| formula | symmetry | method | result |
|---|---|---|---|
| cubic AuSb2 | Fm-3m, no. 225 | PBEsol | volume of the unit cell 310.6 Å³; number of formula units Z 4 |
| monoclinic MgPb4S4Se | C2/m, no. 12 | LDA | conventional cell volume 474.0 Å³; number of atoms in the cell 20 |
| triclinic Mg3GeZn2O6 | P1, no. 1 | PBEsol | volume of the conventional unit cell 142.3 Å³; number of atoms in the cell 12 |
| trigonal La2YLuO6 | P3m1, no. 156 | CHGNet 0.3.0 (machine-learned potential) | volume of the unit cell (Z = 1) 149.2 Å³ |
| monoclinic Cd3SbBr2Cl | Pm, no. 6 | r2SCAN | cell volume V (Z = 1) 264.5 Å³ |
| trigonal Re2SSe3 | P3m1, no. 156 | PBE+D3(BJ) | cell volume 109.7 Å³; number of formula units Z 1 |
| In4AlP3SbAs | Cm | MACE-MPA-0 (machine-learned potential) | volume of the conventional unit cell 549.0 Å³; number of formula units Z 2 |
| LiHCl2 | P-421m | r²SCAN+rVV10 | unit cell volume (8 atoms) 142.1 Å³ |
| orthorhombic VWO5 | Pmn21, no. 31 | MACE-MPA-0 (machine-learned potential) | unit cell volume (Z = 2) 189.3 Å³; volume per atom 13.52 Å³ |
| tetragonal Ag10Zn2AsP | I4/mmm, no. 139 | r2SCAN | volume of the conventional unit cell (28 atoms) 500.7 Å³ |
| monoclinic Ga2Al3BN6 | Cm, no. 8 | PBE | cell volume V 244.7 Å³; number of atoms in the cell 24 |
| Pd5Ge | Cmme | PBEsol | unit cell volume 347.4 Å³; number of atoms in the cell 24; volume per atom 14.47 Å³ |
| hexagonal K3DyF6 | P-62m, no. 189 | r2SCAN | conventional cell volume (10 atoms) 244.6 Å³ |
| monoclinic Sc4CoNi3Ga8 | Cm, no. 8 | r²SCAN+rVV10 | volume of the conventional unit cell (32 atoms) 484.4 Å³; volume per atom 15.14 Å³ |
| CaSiPAs | I212121 | r²SCAN+D3(BJ) | conventional cell volume (16 atoms) 357.5 Å³ |
| tetragonal RbNaTl2Si2 | P4mm, no. 99 | PET-OMat-S (machine-learned potential) | unit cell volume 187.0 Å³; number of atoms in the cell 6 |
| Ba3La6Fe2Co | P-31m | MACE-MPA-0 (machine-learned potential) | unit cell volume (12 atoms) 440.2 Å³ |
| tetragonal Mg2HfZr7Zn2 | I4mm, no. 107 | MS1 | cell volume 519.8 Å³; number of atoms in the cell 24 |
| cubic CeO2 | - | PBEsol | unit cell volume 157.3 Å³; number of formula units Z 4 |
| monoclinic Zr4Pt4SnGeSi2 | Pm, no. 6 | PBEsol | volume of the conventional unit cell 233.3 Å³; number of atoms in the cell 12 |
| tetragonal La2NiAlO6 | P4/mmm, no. 123 | PBEsol | cell volume V (10 atoms) 107.7 Å³ |
| monoclinic Cs3K2Co2F12 | Pm, no. 6 | r²SCAN+U | unit cell volume (19 atoms) 341.4 Å³ |
| monoclinic In7Ga16ReN24 | Pm, no. 6 | HSE06 | unit cell volume 601.0 Å³; number of atoms in the cell 48 |
| Ag2PbGeO4 | Ama2 | MACE-MPA-0 (machine-learned potential) | unit cell volume 513.0 Å³; number of atoms in the cell 32 |